Computed values

Compound  Symmetry  Method  Volume of the unit cell [Å³]  Number of formula units Z
cubic Lu3AlN  Pm-3m  r2SCAN  97.85  1